At the hybrid DFT (HSE06) level, InLi₂RbF₆ (space group #148) shows a unit cell volume (hexagonal axes) of 484.8 Å³, a number of atoms in the cell of 30 and a volume per atom of 16.16 Å³.